Simulation summary

According to DFT (r2SCAN), the (110) surface of rock-salt GaTe (space group Fm-3m) has a workfunction of 4.66 eV.
According to DFT (PBEsol), tetragonal Pb2ZnSeTe2 (space group I4/mmm) has a calculated bandgap of 0.00 eV.
At the DFT (r2SCAN) level, B-type dieuropium trioxide shows a formation energy relative to the convex hull of 28 meV/atom, a cohesion energy of 5.69 eV per atom and a D_calc of 7.99 g cm⁻³. When it is measured, the cohesive energy is 5.69 eV per atom (monoclinic, atomization enthalpy at 298 K, thermochemical cycle) and the density is 7.95 g/cm³ (monoclinic, theoretical density).
At the DFT (r2SCAN) level, BaCu2Al2 (space group I4/mmm) shows an atomic volume of 21.6 Å³ per atom.
According to r2SCAN with HSE06 band edges, the point defect V_W in orthorhombic YWB4 (space group Pbam) (under the most favorable growth conditions for the defect) (remark: further charges may be stable) has a defect formation enthalpy with the Fermi energy at midgap of 3.43 eV.
According to r2SCAN with HSE06 band edges, the point defect Cl_O in triclinic BaY2Si2O7F2 (space group P-1) (2i site at (0.29, 0.55, 0.64)) (remark: further charges may be stable) has a charge-state transition level (+/−) referenced to the VBM of 4.92 eV and a charge-state transition level (+/−) under the CBM of 2.01 eV.
At the r2SCAN with HSE06 band edges level, ScPd on top of diamond(001) (remark: this method failed its lab check) shows a Φ_Bn of 4.33 eV and a Φ_Bp of 0.97 eV.
At the r2SCAN with HSE06 band edges level, largely disordered CdTi/a-ZrO2, with 7 O/nm² at the interface (remark: a learned potential made the glass; doubtful) shows a Φ_Bp of 4.149 eV.
At the hybrid DFT (HSE06) level, trigonal LuYCu2O4 (space group P-3m1) shows a calculated bandgap of 3.99 eV.
At the DFT (r2SCAN) level, rhombohedral LiH3F4 (space group R-3c) shows an abs(C_Q) for H of 0.134 MHz and a highest-frequency H NQR line of 0.103 MHz.
According to hybrid DFT (HSE06), a (10-12)-oriented surface of trigonal GeAsTe3 (space group P-31m) (Te termination above Te, GeAs, Te and Te, from the bulk band edges) has a CBM depth below vacuum of 4.27 eV.
At the DFT (r2SCAN) level, monoclinic Ti2Bi5Se12 (space group C2/m) shows an atomic volume of 27.7 Å³ per atom.
At the DFT (r2SCAN) level, tetragonal MgTa2Rh3 (space group P4/mmm) shows a nearest-neighbour Ta–Rh distance of 2.68 Å and a nearest-neighbour Mg–Rh distance of 2.73 Å.
According to DFT (r2SCAN), skutterudite iridium triphosphide (space group Im-3) has a vib. free energy (50 K) of 59 meV/atom, a vib. free energy (100 K) of 58 meV/atom, a vib. free energy (200 K) of 50 meV/atom, a vib. free energy (298 K) of 34 meV/atom, a vib. free energy (600 K) of -53 meV/atom and a vib. free energy (1000 K) of -225 meV/atom.
At the DFT (r2SCAN) level, cubic CaLaIn2 (space group Fm-3m) shows an elastic shear modulus of 22.5 GPa, a Young's modulus of 58.0 GPa, a transverse contraction ratio of 0.29, a D_calc of 5.70 g cm⁻³, a bulk modulus (K) of 45.2 GPa and an A^U of 3.0.
At the r2SCAN+rVV10 level, tetragonal AgV2Te4 (space group I41/amd) shows a K_0 of 58 GPa.
According to DFT (r2SCAN), Co2As (space group I4/mmm) has a modulus of rigidity (Hill average) of 89.26 GPa, a modulus of elasticity (Hill average) of 233.2 GPa, a Hill-averaged Poisson ratio of 0.306, a longitudinal sound speed in the polycrystalline material of 6.145 km s⁻¹, a polycrystalline shear wave velocity of 3.247 km s⁻¹ and a Debye temperature from elastic constants of 464.4 K.
According to r2SCAN with HSE06 band edges, the point defect Al_Mg in corundum-type Mg4Ta2O9 (space group P-3c1) (crystallographic site 4d, x/a = 1/3, y/b = 2/3, z/c = 0.31) (remark: further charges may be stable) has a full width at half maximum of the emission band at 300 K for hole capture at charge 0 of 0.75 eV.
At the DFT (r2SCAN) level, a (10-1)-oriented surface of monoclinic Ca2PdSi (space group P21/m) shows a workfunction of 1.87 eV.
According to DFT (r2SCAN), tetragonal Cs2AgCuBr6 (space group I4/mmm) (+1% equibiaxial strain in (001)) has a cell parameter a of 7.576 Å, a c of 11.34 Å, a D_calc of 4.677 g cm⁻³, an avg. NN distance r_NN of 2.712 Å, a distance from cesium to the closest atom in its first coordination shell of 3.801 Å and a longest Cs–neighbour distance in the first coordination sphere of 3.911 Å.
According to DFT (r2SCAN), triple perovskite NaBa3Os2O9 has a logarithmic derivative of the magnetic moment with respect to volume of 0.06 and a bulk modulus (K) of 93.6 GPa.
According to DFT (r2SCAN), monoclinic strontium magnesium tetrafluoride (space group P21/c) has an abs(C_Q) for Mg of 2.07 MHz and a highest-frequency Mg NQR line of 0.611 MHz.
According to hybrid DFT (HSE06), monoclinic Na4PbGe2S6 (space group C2) has a calculated min. direct gap of 2.80 eV, a calculated fundamental gap including spin–orbit effects of 2.48 eV and a calculated smallest same-k valence-to-conduction gap with SOC of 2.64 eV. Experimentally, Na4PbGe2S6 (monoclinic) has a band gap of 2.43 eV.
According to r2SCAN+U, monoclinic Ca2HfWO6 (space group P21/c) has a frequency of the highest phonon mode of 797 cm⁻¹, a mean vibrational frequency of 325 cm⁻¹, a T_D derived from the average phonon frequency of 624 K, a widest phononic band gap of 59 cm⁻¹, a ZPVE of 60.5 meV/atom and a constant-volume specific heat capacity at 298 K of 0.369 J/(g K).
According to DFT (r2SCAN), trigonal MgVTeO6 (space group P-31c) has an effective density of states in the valence band at 300 K of 6.6e+20 cm⁻³, a ΔE to next VB (same spin) of 0.00 eV and a depth of the opposite-spin valence-band top below the VBM of 1.51 eV.
At the r2SCAN with HSE06 band edges level, the point defect Ga_Si in feldspar-type SrGa2Si2O8 (Wyckoff position 8f (0.14, 0.42, 0.9), at the chemical potential limit most favorable to the defect) (remark: From another starting structure this defect rearranged the whole cell, so a lower form exists, its energies are upper limits, and its levels may be wrong) shows a defect formation energy ΔH_D,q (q = +2, E_F = E_V) of 0.55 eV, a defect formation energy ΔH_D,q (q = 0, E_F = E_V) of 2.11 eV and a defect formation energy ΔH_D,q (q = -1, E_F = E_V) of 4.08 eV.
At the DFT (r2SCAN) level, tetragonal LiIrSn4 (space group I4/mcm) shows a 400–700 nm absorption cross section per volume of a sphere in water in the small-particle limit of 9.7 μm²/μm³ and a 700–1350 nm absorption cross section per volume of a sphere in water in the small-particle limit of 2.3 μm²/μm³.
At the hybrid DFT (HSE06) level, Ca2FeAl2Si3O12(OH) (space group P21/m) shows a max abs(m) in Fe atomic spheres of 3.98 μ_B and a max abs(m) in O atomic spheres of 0.11 μ_B.
At the DFT (r2SCAN) level, monoclinic SrInGa (space group C2/m) shows a resistivity × MFP, worst axis of 57.8 ×10⁻¹⁶ Ω m².
According to r2SCAN+rVV10, Ag3PtSbTe4 (space group P63/mmc) has a D_calc of 8.13 g cm⁻³, an energy above the convex hull of competing phases of 176 meV/atom, a cohesion energy of 3.20 eV per atom and an electronic DOS g(E_F) of 0.48 per eV per atom.
According to DFT (r2SCAN), orthorhombic K4Zn2SnSi (space group Amm2) has a formation energy relative to the convex hull of 0.0 meV/atom, a cohesion energy of 1.96 eV per atom, a D_calc of 2.72 g cm⁻³ and a formation energy with SOC of -0.175 eV per atom.
According to DFT (r2SCAN), orthorhombic La4P3O4 (space group Amm2) has a K_0 of 72 GPa.